| formula | symmetry | method | result |
|---|---|---|---|
| CoCrPaO6 | P-1, triclinic | HSE06 hybrid DFT | maximum absolute site-projected moment within Co spheres 2.59 μ_B; maximum absolute site-projected moment within Cr spheres 0.88 μ_B |
| Li4CeCu3F12 | Im-3 | HSE06 hybrid DFT | maximum absolute site-projected moment within Ce spheres 0.96 μ_B; maximum absolute site-projected moment within Cu spheres 0.57 μ_B |
| Tl2AgCu2F7 | I4/mmm, tetragonal | HSE06 hybrid DFT | maximum absolute site-projected moment within Cu spheres 0.83 μ_B |
| Na2TcO4 | Fd-3m, cubic | HSE06 hybrid DFT | maximum absolute site-projected moment within Tc spheres 0.45 μ_B |
| SrBi2ScO6 | R3, rhombohedral | HSE06 hybrid DFT | maximum absolute site-projected moment within O spheres 0.16 μ_B; maximum absolute site-projected moment within Bi spheres 0.12 μ_B |
| trititanium pentoxide (Ti3O5) | P1, triclinic | HSE06 hybrid DFT | maximum absolute site-projected moment within Ti spheres 0.67 μ_B |
| La2CoCrO6 | P21/c, monoclinic | HSE06 hybrid DFT | maximum absolute site-projected moment within Cr spheres 2.42 μ_B |
| CaMnCl6 | C2, monoclinic | HSE06 hybrid DFT | maximum absolute site-projected moment within Mn spheres 3.18 μ_B |
| CdMn3Cl8 | R-3m, rhombohedral | HSE06 hybrid DFT | maximum absolute site-projected moment within Mn spheres 4.51 μ_B |
| Ca5MnO6 | C2/m, monoclinic | HSE06 hybrid DFT | maximum absolute site-projected moment within Mn spheres 4.36 μ_B |
| chromium tetrafluoride (CrF4) | I41md, tetragonal | HSE06 hybrid DFT | maximum absolute site-projected moment within Cr spheres 1.57 μ_B |
| Li2CrO3 | C2/c, monoclinic | HSE06 hybrid DFT | maximum absolute site-projected moment within Cr spheres 1.58 μ_B |
| Cs2Co3RhF12 | C2/m, monoclinic | HSE06 hybrid DFT | maximum absolute site-projected moment within Co spheres 3.19 μ_B |
| YbCoB5O10 | P21/c, monoclinic | HSE06 hybrid DFT | maximum absolute site-projected moment within Co spheres 2.62 μ_B; maximum absolute site-projected moment within Yb spheres 0.99 μ_B |
| Ag2CuHgCl6 | P1, triclinic | HSE06 hybrid DFT | maximum absolute site-projected moment within Cu spheres 0.64 μ_B |
| RbBiCuCl6 | C2 | HSE06 hybrid DFT | maximum absolute site-projected moment within Cu spheres 0.68 μ_B |
| Mn2VO4(OH) | Pnma, orthorhombic | HSE06 hybrid DFT | maximum absolute site-projected moment within Mn spheres 4.22 μ_B |
| Ag2PO4 | P-1, triclinic | HSE06 hybrid DFT | maximum absolute site-projected moment within Ag spheres 0.53 μ_B |
| C2H5ClCuO4 | P21/c | HSE06 hybrid DFT | maximum absolute site-projected moment within Cu spheres 0.75 μ_B |
| NaFe2F6 | P42nm | HSE06 hybrid DFT | maximum absolute site-projected moment within Fe spheres 4.12 μ_B |
| KBiCuCl6 | C2, monoclinic | HSE06 hybrid DFT | maximum absolute site-projected moment within Cu spheres 0.68 μ_B |
| BaFeF6 | I4/mmm, tetragonal | HSE06 hybrid DFT | maximum absolute site-projected moment within Fe spheres 3.27 μ_B |
| Pb2V3O9 | Cc, monoclinic | HSE06 hybrid DFT | maximum absolute site-projected moment within V spheres 0.71 μ_B |
| Rb3(O2)2F | Immm, orthorhombic | HSE06 hybrid DFT | maximum absolute site-projected moment within O spheres 0.34 μ_B |